DFT results

r2SCAN + spin-orbit coupling predicts that holes in the valence band of monoclinic AgInTeSe (Cc) (remark: The undoped crystal's own electrons and holes change the coefficient by 10 μV/K or more up to 10¹⁸ per cm³ at 600 K and up to 10¹⁹ at 900 K, and the second set's often at heavier doping and lower temperature too. Those values, of which some even have their sign reversed, hang on the gap, and on giving electrons and holes the same relaxation time. r2SCAN usually makes a gap too narrow. HSE06 gives these bands a gap of 0.81 eV) has a thermoelectric power (TEP) at 600 K with doping of 1e+18 per cubic centimetre of 334 μV/K, a thermoelectric power (TEP) at 600 K with doping of 1e+19 per cubic centimetre of 367 μV/K, a thermoelectric power (TEP) at 600 K with doping of 1e+20 per cubic centimetre of 202 μV/K and a thermoelectric power (TEP) at 600 K with doping of 1e+21 per cubic centimetre of 84 μV/K.
r2SCAN + spin-orbit coupling predicts that mobile electrons in rhombohedral Bi3O3(AsO4) (R3m) has a thermoelectric power (TEP) at 600 K with doping of 1e+18 per cubic centimetre of -697 μV/K, a thermoelectric power (TEP) at 600 K with doping of 1e+19 per cubic centimetre of -499 μV/K, a thermoelectric power (TEP) at 600 K with doping of 1e+20 per cubic centimetre of -302 μV/K and a thermoelectric power (TEP) at 600 K with doping of 1e+21 per cubic centimetre of -113 μV/K.
r2SCAN + spin-orbit coupling gives holes in the valence band of hexagonal Bi3(TeO6)(BO3) (P63) a thermoelectric power (TEP) at 600 K with doping of 1e+18 per cubic centimetre of 706 μV/K, a thermoelectric power (TEP) at 600 K with doping of 1e+19 per cubic centimetre of 508 μV/K, a thermoelectric power (TEP) at 600 K with doping of 1e+20 per cubic centimetre of 314 μV/K and a thermoelectric power (TEP) at 600 K with doping of 1e+21 per cubic centimetre of 144 μV/K.
HSE06 + spin-orbit coupling predicts that electrons in MoO3 (R3c) has a thermoelectric power (TEP) at 600 K with doping of 1e+18 per cubic centimetre of -750 μV/K, a thermoelectric power (TEP) at 600 K with doping of 1e+19 per cubic centimetre of -552 μV/K, a thermoelectric power (TEP) at 600 K with doping of 1e+20 per cubic centimetre of -355 μV/K and a thermoelectric power (TEP) at 600 K with doping of 1e+21 per cubic centimetre of -173 μV/K.
r2SCAN + spin-orbit coupling predicts that holes in CsPrS2 (R-3m) has a thermoelectric power (TEP) at 600 K with doping of 1e+18 per cubic centimetre of 712 μV/K, a thermoelectric power (TEP) at 600 K with doping of 1e+19 per cubic centimetre of 515 μV/K, a thermoelectric power (TEP) at 600 K with doping of 1e+20 per cubic centimetre of 325 μV/K and a thermoelectric power (TEP) at 600 K with doping of 1e+21 per cubic centimetre of 172 μV/K.
HSE06 + spin-orbit coupling gives holes in the valence band of orthorhombic Sr3AlSb3 (Cmce) a thermoelectric power (TEP) at 600 K with doping of 1e+18 per cubic centimetre of 555 μV/K, a thermoelectric power (TEP) at 600 K with doping of 1e+19 per cubic centimetre of 359 μV/K and a thermoelectric power (TEP) at 600 K with doping of 1e+20 per cubic centimetre of 174 μV/K.
HSE06 + spin-orbit coupling predicts that holes in the valence band of kermesite (antimony oxysulfide) has a thermoelectric power (TEP) at 600 K with doping of 1e+18 per cubic centimetre of 629 μV/K, a thermoelectric power (TEP) at 600 K with doping of 1e+19 per cubic centimetre of 431 μV/K, a thermoelectric power (TEP) at 600 K with doping of 1e+20 per cubic centimetre of 234 μV/K and a thermoelectric power (TEP) at 600 K with doping of 1e+21 per cubic centimetre of 61 μV/K.
HSE06 + spin-orbit coupling gives holes in the valence band of triclinic CaPO3F·2H2O (P-1) (remark: The holes are so heavy that they may hop rather than move in bands, which the calculation assumes) a thermoelectric power (TEP) at 600 K with doping of 1e+18 per cubic centimetre of 793 μV/K, a thermoelectric power (TEP) at 600 K with doping of 1e+19 per cubic centimetre of 594 μV/K, a thermoelectric power (TEP) at 600 K with doping of 1e+20 per cubic centimetre of 396 μV/K and a thermoelectric power (TEP) at 600 K with doping of 1e+21 per cubic centimetre of 193 μV/K.
HSE06 + spin-orbit coupling gives mobile electrons in trigonal SiAs4Te7 (P-3m1) a thermoelectric power (TEP) at 600 K with doping of 1e+20 per cubic centimetre of -189 μV/K.
r2SCAN + spin-orbit coupling predicts that mobile electrons in tetragonal BaSrOTe (P4/nmm) has a thermoelectric power (TEP) at 600 K with doping of 1e+18 per cubic centimetre of -481 μV/K, a thermoelectric power (TEP) at 600 K with doping of 1e+19 per cubic centimetre of -286 μV/K and a thermoelectric power (TEP) at 600 K with doping of 1e+20 per cubic centimetre of -115 μV/K.
HSE06 + spin-orbit coupling gives holes in the valence band of orthorhombic Ca2ZnP2 (Cmc21) a thermoelectric power (TEP) at 600 K with doping of 1e+18 per cubic centimetre of 592 μV/K, a thermoelectric power (TEP) at 600 K with doping of 1e+19 per cubic centimetre of 396 μV/K, a thermoelectric power (TEP) at 600 K with doping of 1e+20 per cubic centimetre of 214 μV/K and a thermoelectric power (TEP) at 600 K with doping of 1e+21 per cubic centimetre of 85 μV/K.
HSE06 + spin-orbit coupling predicts that mobile electrons in tetragonal potassium aluminium tetrafluoride (P4/mmm) has a thermoelectric power (TEP) at 600 K with doping of 1e+18 per cubic centimetre of -506 μV/K, a thermoelectric power (TEP) at 600 K with doping of 1e+19 per cubic centimetre of -310 μV/K and a thermoelectric power (TEP) at 600 K with doping of 1e+20 per cubic centimetre of -133 μV/K.
HSE06 + spin-orbit coupling predicts that mobile electrons in triclinic Ag4Hg3Sn2Se9 (P1) has a thermoelectric power (TEP) at 600 K with doping of 1e+18 per cubic centimetre of -352 μV/K, a thermoelectric power (TEP) at 600 K with doping of 1e+19 per cubic centimetre of -170 μV/K and a thermoelectric power (TEP) at 600 K with doping of 1e+20 per cubic centimetre of -55 μV/K.
r2SCAN + spin-orbit coupling predicts that mobile electrons in monoclinic Au2AsP2 (C2/m) (remark: The undoped crystal's own electrons and holes change the coefficient by 10 μV/K or more up to 10¹⁹ per cm³ at 300 K, up to 10²⁰ at 600 K and up to 10²⁰ at 900 K, and the second set's often at heavier doping and lower temperature too. Those values hang on the overlap, and on giving electrons and holes the same relaxation time. r2SCAN can close a real gap. HSE06 gives these bands no gap) has a thermoelectric power (TEP) at 600 K with doping of 1e+18 per cubic centimetre of -1 μV/K, a thermoelectric power (TEP) at 600 K with doping of 1e+19 per cubic centimetre of -8 μV/K, a thermoelectric power (TEP) at 600 K with doping of 1e+20 per cubic centimetre of -54 μV/K and a thermoelectric power (TEP) at 600 K with doping of 1e+21 per cubic centimetre of -51 μV/K.
HSE06 + spin-orbit coupling gives holes in BeGeP2 (I-42d) a thermoelectric power (TEP) at 600 K with doping of 1e+18 per cubic centimetre of 606 μV/K, a thermoelectric power (TEP) at 600 K with doping of 1e+19 per cubic centimetre of 409 μV/K, a thermoelectric power (TEP) at 600 K with doping of 1e+20 per cubic centimetre of 223 μV/K and a thermoelectric power (TEP) at 600 K with doping of 1e+21 per cubic centimetre of 75 μV/K.
HSE06 + spin-orbit coupling predicts that holes in Zn2Ti3O8 (C2/m) has a thermoelectric power (TEP) at 600 K with doping of 1e+18 per cubic centimetre of 768 μV/K, a thermoelectric power (TEP) at 600 K with doping of 1e+19 per cubic centimetre of 570 μV/K, a thermoelectric power (TEP) at 600 K with doping of 1e+20 per cubic centimetre of 373 μV/K and a thermoelectric power (TEP) at 600 K with doping of 1e+21 per cubic centimetre of 182 μV/K.
r2SCAN + spin-orbit coupling predicts that holes in the valence band of pseudowollastonite-type strontium metagermanate has a thermoelectric power (TEP) at 600 K with doping of 1e+18 per cubic centimetre of 774 μV/K, a thermoelectric power (TEP) at 600 K with doping of 1e+19 per cubic centimetre of 575 μV/K, a thermoelectric power (TEP) at 600 K with doping of 1e+20 per cubic centimetre of 377 μV/K and a thermoelectric power (TEP) at 600 K with doping of 1e+21 per cubic centimetre of 180 μV/K.
HSE06 + spin-orbit coupling predicts that mobile electrons in orthorhombic LiSr2Ge3 (Fmmm) has a thermoelectric power (TEP) at 600 K with doping of 1e+18 per cubic centimetre of -13 μV/K, a thermoelectric power (TEP) at 600 K with doping of 1e+19 per cubic centimetre of -13 μV/K, a thermoelectric power (TEP) at 600 K with doping of 1e+20 per cubic centimetre of -15 μV/K and a thermoelectric power (TEP) at 600 K with doping of 1e+21 per cubic centimetre of -34 μV/K.
HSE06 + spin-orbit coupling gives electrons in Ba2Ti7O16 (R-3) (remark: The electrons are so heavy that they may hop rather than move in bands, which the calculation assumes) a thermoelectric power (TEP) at 600 K with doping of 1e+18 per cubic centimetre of -853 μV/K, a thermoelectric power (TEP) at 600 K with doping of 1e+19 per cubic centimetre of -655 μV/K, a thermoelectric power (TEP) at 600 K with doping of 1e+20 per cubic centimetre of -456 μV/K and a thermoelectric power (TEP) at 600 K with doping of 1e+21 per cubic centimetre of -257 μV/K.
HSE06 + spin-orbit coupling predicts that mobile electrons in tetragonal Pd3PtS4 (P42/m) has a thermoelectric power (TEP) at 600 K with doping of 1e+18 per cubic centimetre of -527 μV/K, a thermoelectric power (TEP) at 600 K with doping of 1e+19 per cubic centimetre of -335 μV/K, a thermoelectric power (TEP) at 600 K with doping of 1e+20 per cubic centimetre of -158 μV/K and a thermoelectric power (TEP) at 600 K with doping of 1e+21 per cubic centimetre of -79 μV/K.
r2SCAN + spin-orbit coupling predicts that holes in the valence band of monoclinic C4H5LiO2 (C2/c) has a thermoelectric power (TEP) at 600 K with doping of 1e+18 per cubic centimetre of 688 μV/K, a thermoelectric power (TEP) at 600 K with doping of 1e+19 per cubic centimetre of 490 μV/K and a thermoelectric power (TEP) at 600 K with doping of 1e+20 per cubic centimetre of 293 μV/K.
HSE06 + spin-orbit coupling gives electrons in C8H5N4NaO4 (P-1) (remark: The electrons are so heavy that they may hop rather than move in bands, which the calculation assumes) a thermoelectric power (TEP) at 600 K with doping of 1e+18 per cubic centimetre of -721 μV/K, a thermoelectric power (TEP) at 600 K with doping of 1e+19 per cubic centimetre of -522 μV/K, a thermoelectric power (TEP) at 600 K with doping of 1e+20 per cubic centimetre of -324 μV/K and a thermoelectric power (TEP) at 600 K with doping of 1e+21 per cubic centimetre of -122 μV/K.
HSE06 + spin-orbit coupling gives holes in the valence band of rhombohedral Mg4HgS5 (R3m) a thermoelectric power (TEP) at 600 K with doping of 1e+18 per cubic centimetre of 618 μV/K, a thermoelectric power (TEP) at 600 K with doping of 1e+19 per cubic centimetre of 420 μV/K, a thermoelectric power (TEP) at 600 K with doping of 1e+20 per cubic centimetre of 221 μV/K and a thermoelectric power (TEP) at 600 K with doping of 1e+21 per cubic centimetre of 47 μV/K.
r2SCAN + spin-orbit coupling gives mobile electrons in monoclinic calcium dihydroxide (P21/c) a thermoelectric power (TEP) at 600 K with doping of 1e+18 per cubic centimetre of -492 μV/K, a thermoelectric power (TEP) at 600 K with doping of 1e+19 per cubic centimetre of -297 μV/K and a thermoelectric power (TEP) at 600 K with doping of 1e+20 per cubic centimetre of -123 μV/K.